Computed values

[r2SCAN+rVV10] monoclinic Cu2CsICl2 in #11: F_vib including zero-point energy at 50 K = 18 meV atom⁻¹, F_vib including zero-point energy at 100 K = 10 meV atom⁻¹, F_vib including zero-point energy at 200 K = -22 meV atom⁻¹, F_vib including zero-point energy at 298 K = -64 meV atom⁻¹, F_vib including zero-point energy at 600 K = -240 meV atom⁻¹, F_vib including zero-point energy at 1000 K = -533 meV atom⁻¹
[r2SCAN meta-GGA] orthorhombic trinickel boride (Ni3B) in #62: F_vib including zero-point energy at 50 K = 53 meV atom⁻¹, F_vib including zero-point energy at 100 K = 52 meV atom⁻¹, F_vib including zero-point energy at 200 K = 41 meV atom⁻¹, F_vib including zero-point energy at 298 K = 22 meV atom⁻¹, F_vib including zero-point energy at 600 K = -76 meV atom⁻¹, F_vib including zero-point energy at 1000 K = -262 meV atom⁻¹
[r2SCAN meta-GGA] tetragonal aluminium tantalate (AlTaO4) in #88: F_vib including zero-point energy at 50 K = 83 meV atom⁻¹, F_vib including zero-point energy at 100 K = 82 meV atom⁻¹, F_vib including zero-point energy at 200 K = 76 meV atom⁻¹, F_vib including zero-point energy at 298 K = 64 meV atom⁻¹, F_vib including zero-point energy at 600 K = -6 meV atom⁻¹, F_vib including zero-point energy at 1000 K = -152 meV atom⁻¹
[r2SCAN meta-GGA] LaZn2 in Imma: F_vib including zero-point energy at 50 K = 19 meV atom⁻¹, F_vib including zero-point energy at 100 K = 13 meV atom⁻¹, F_vib including zero-point energy at 200 K = -15 meV atom⁻¹, F_vib including zero-point energy at 298 K = -54 meV atom⁻¹, F_vib including zero-point energy at 600 K = -219 meV atom⁻¹, F_vib including zero-point energy at 1000 K = -497 meV atom⁻¹
[r2SCAN+U] monoclinic V4BaO9 in #13: F_vib including zero-point energy at 50 K = 71 meV atom⁻¹, F_vib including zero-point energy at 100 K = 70 meV atom⁻¹, F_vib including zero-point energy at 200 K = 61 meV atom⁻¹, F_vib including zero-point energy at 298 K = 46 meV atom⁻¹, F_vib including zero-point energy at 600 K = -37 meV atom⁻¹, F_vib including zero-point energy at 1000 K = -202 meV atom⁻¹
[r2SCAN meta-GGA] monoclinic MoCa3O6 in #14: F_vib including zero-point energy at 50 K = 62 meV atom⁻¹, F_vib including zero-point energy at 100 K = 61 meV atom⁻¹, F_vib including zero-point energy at 200 K = 51 meV atom⁻¹, F_vib including zero-point energy at 298 K = 34 meV atom⁻¹, F_vib including zero-point energy at 600 K = -55 meV atom⁻¹, F_vib including zero-point energy at 1000 K = -230 meV atom⁻¹
[r2SCAN meta-GGA] Ag6RhF12 in R-3: F_vib including zero-point energy at 50 K = 36 meV atom⁻¹, F_vib including zero-point energy at 100 K = 32 meV atom⁻¹, F_vib including zero-point energy at 200 K = 12 meV atom⁻¹, F_vib including zero-point energy at 298 K = -17 meV atom⁻¹, F_vib including zero-point energy at 600 K = -150 meV atom⁻¹, F_vib including zero-point energy at 1000 K = -384 meV atom⁻¹
[r2SCAN+rVV10] tetragonal Mn2AgGeTe4 in #121: F_vib including zero-point energy at 50 K = 19 meV atom⁻¹, F_vib including zero-point energy at 100 K = 11 meV atom⁻¹, F_vib including zero-point energy at 200 K = -19 meV atom⁻¹, F_vib including zero-point energy at 298 K = -60 meV atom⁻¹, F_vib including zero-point energy at 600 K = -232 meV atom⁻¹, F_vib including zero-point energy at 1000 K = -519 meV atom⁻¹